DFT results

Compound  Symmetry  Functional  Remark  Result
orthorhombic Pb₂SnC₃  No. 44  PET-MAD-S 1.6 (machine-learned potential)  -  cell volume V (Z = 2) 214.1 Å³
rhombohedral Sn₃Ge₇  No. 160  DFT-HSE06  -  cell volume V (hexagonal axes, 30 atoms) 795.9 Å³; volume per atom 26.53 Å³
monoclinic Mg₁₀GeBi  No. 5  MACE-MPA-0 (machine-learned potential)  -  cell volume V (24 atoms) 549.2 Å³
monoclinic Pt₂PdRh₃O₆  No. 12  DFT-r2SCAN  -  cell volume V 286.2 Å³; number of formula units Z 2; volume per atom 11.93 Å³
monoclinic Hg₂Tl₂RbCsS₄  No. 3  r2SCAN+rVV10  doubtful: it relaxed to a cell whose proportions differ from the given one's by over 8%  cell volume V 323.4 Å³; number of atoms in the cell 10; volume per atom 32.34 Å³
monoclinic SnPb₂STe₂  No. 8  DFT-r2SCAN  doubtful: the cells may differ in a second way, such as a distortion that only some of them made, so their differences needn't come from the stated change  cell volume V (12 atoms) 379.4 Å³; volume per atom 31.62 Å³
monoclinic U₂Cs₂O₇  No. 12  r2SCAN+U  -  cell volume V (22 atoms) 437.6 Å³
orthorhombic Bi₂PdCs₂  No. 64  optB86b-vdW  -  cell volume V 737.6 Å³; number of formula units Z 4
BiGaO3  R-3c  SevenNet-0 (machine-learned potential)  -  cell volume V (hexagonal axes, Z = 6) 358.7 Å³; volume per atom 11.96 Å³
cubic TaBiBa₂O₆  No. 225  DFT-PBE  -  cell volume V 652.6 Å³; number of atoms in the cell 40
Ni3Sn-type CdMg₃  -  rVV10  -  cell volume V 174.6 Å³; number of formula units Z 2
tetragonal ScMgSe₂I  No. 119  DFT-PBEsol  -  cell volume V (Z = 2) 289.2 Å³; volume per atom 28.92 Å³